Calculated properties

cubic MgTe [F-43m, #216] by TPSS -> cell volume (Z = 4) 274.8 Å³
tetragonal ZrTiBa2O6 [P4/mmm, #123] by r2SCAN -> cell volume 138.1 Å³, number of atoms in the cell 10
Mg2CrTa2O8 [P-1] by r2SCAN+U -> cell volume 296.1 Å³, number of atoms in the cell 26, volume per atom 11.39 Å³
defect chalcopyrite Ga2HgS4 by PBEsol -> cell volume 310.8 Å³, number of formula units Z 2